r²SCAN run on SnNiCuS4 [No. 74] finished: computed band gap Eg = 0.00 eV
HSE06 run on ordered In0.8Al0.2N [No. 8], (010) slab, slab thickness = 6.9 Å finished: computed band gap Eg = 1.52 eV
HSE06 run on PuSr3Te4 [No. 123] finished: computed band gap Eg = 0.00 eV
r²SCAN run on Y2Zn3 [Fdd2] finished: computed band gap Eg = 0.00 eV
HSE06 run on U2CrRb2S6 [No. 12] finished: computed band gap Eg = 1.48 eV
HSE06 run on gamma-AlBaF5 [No. 4] finished: computed band gap Eg = 9.79 eV
HSE06 run on BiAu2In [No. 38] finished: computed band gap Eg = 0.00 eV
HSE06 run on FeMn2CoN4 [No. 82] finished: computed band gap Eg = 0.00 eV